the Fe-Co-Ni compound Fe3Co4Ni5 (#25) was studied in EAM (force field), where its unit cell volume (12 atoms) equals 134.0 Å³.
Within r2SCAN+D3(BJ), C10H4N2S2 (#14) is found to have a cell volume (Z = 2) of 438.3 Å³.
Within PET-OMat-S (machine-learned potential), the titanium cadmium iodide Ti2CdI4 (#12) (remark: doubtful: it relaxed to a cell whose proportions differ from the given one's by over 8%) is found to have a unit cell volume (14 atoms) of 526.9 Å³.
Within r2SCAN, the Y-Ni-Al compound Y4Ni4Al (#12) is found to have a conventional cell volume (Z = 2) of 348.8 Å³.
Within HSE06, Ti4NbW3Cu4 (P-1) is found to have a conventional cell volume of 356.7 Å³, a number of formula units Z of 2 and a volume per atom of 14.86 Å³.
Within TPSS, the scandium indium gallium sulfide Sc2InGaS6 (#187) is found to have a unit cell volume of 222.9 Å³ and a number of formula units Z of 1.
Within PBEsol, the indium aluminum nitride InAlN2 (#156) is found to have a conventional cell volume of 51.61 Å³, a number of formula units Z of 1 and a volume per atom of 12.90 Å³.
CuYTe2 (R3m) was studied in HSE06, where its volume of the conventional unit cell (hexagonal axes) equals 418.6 Å³ and its number of formula units Z equals 3.
Within CHGNet 0.3.0 (machine-learned potential), CaSr3S4 (P4/mmm) is found to have a volume of the conventional unit cell of 215.2 Å³ and a number of formula units Z of 1.
Within Stillinger-Weber (force field), the mercury zinc sulfide HgZnS2 (#186) is found to have a cell volume (8 atoms) of 178.5 Å³.
Within optB88-vdW, the Ti-Ag compound TiAg2 (#191) is found to have a unit-cell volume (Z = 1) of 51.45 Å³ and a volume per atom of 17.15 Å³.
Pb2HgH6 (I4/mmm) was studied in r2SCAN, where its unit cell volume equals 226.1 Å³ and its number of formula units Z equals 2.
the rubidium telluride Rb2Te5 (#12) was studied in r2SCAN+rVV10, where its unit cell volume (14 atoms) equals 544.0 Å³.
Within r2SCAN, the potassium copper molybdenum chloride KCu2Mo2Cl9 (#174) is found to have a cell volume (Z = 1) of 363.0 Å³ and a volume per atom of 25.93 Å³.
Within optB88-vdW, the titanium selenide Ti3Se (#223) is found to have a unit cell volume of 129.1 Å³ and a number of atoms in the cell of 8.
the vanadium molybdenum silicide V5MoSi2 (#115) was studied in r2SCAN, where its cell volume equals 104.6 Å³ and its number of atoms in the cell equals 8.